DFT results

| formula | space group | theory | remark | result |
|---|---|---|---|---|
| half-Heusler hafnium nickel stannide | - | LDA | - | conventional cell volume (12 atoms) 215.1 Å³; volume per atom 17.93 Å³ |
| LiAgZr₂F₁₁ | #12 | r2SCAN | - | volume of the unit cell 420.3 Å³; number of formula units Z 2 |
| InAl₃P₄ | #6 | PBEsol | - | unit-cell volume 172.6 Å³; number of formula units Z 1 |
| CeNbGe₃ | #194 | r2SCAN | - | unit-cell volume 203.6 Å³; number of formula units Z 2; volume per atom 20.36 Å³ |
| delta-caesium lead triiodide | - | LDA | - | cell volume (20 atoms) 819.6 Å³ |
| W₂TiS₆ | #187 | GFN1-xTB (tight binding) | doubtful: it relaxed to a cell whose proportions differ from the given one's by over 8% | unit-cell volume 155.4 Å³; number of atoms in the cell 9 |
| La₆HfSc₂ | #12 | SevenNet-0 (machine-learned potential) | - | cell volume (Z = 2) 578.7 Å³; volume per atom 32.15 Å³ |
| InGaAl2Sb4 | Cm | r2SCAN | - | unit cell volume 490.4 Å³; number of formula units Z 2 |
| NbAgCu₄ | #216 | PBEsol | - | cell volume (24 atoms) 313.9 Å³; volume per atom 13.08 Å³ |
| Li₃InBr₆ | #15 | r2SCAN+rVV10 | - | cell volume 982.8 Å³; number of formula units Z 4; volume per atom 24.57 Å³ |
| KLaTi₂O₆ | #123 | MACE-MPA-0+D3(BJ) (machine-learned potential) | - | volume of the unit cell 119.7 Å³; number of formula units Z 1; volume per atom 11.97 Å³ |
| V₄Mo₃W | #69 | r2SCAN+SOC | - | cell volume V 462.4 Å³; number of formula units Z 4 |
| zinc-blende BeS | F-43m | r2SCAN+rVV10 | - | cell volume (8 atoms) 114.7 Å³ |
| Ta₈NiSi₃ | #89 | MACE-MPA-0 (machine-learned potential) | - | cell volume V (12 atoms) 192.5 Å³ |
| Ti₅SiN₈ | #216 | GFN1-xTB (tight binding) | - | unit cell volume 514.5 Å³; number of formula units Z 4; volume per atom 9.187 Å³ |
| Ra2P2O7 | Pnma | r2SCAN | - | unit cell volume (Z = 4) 776.2 Å³ |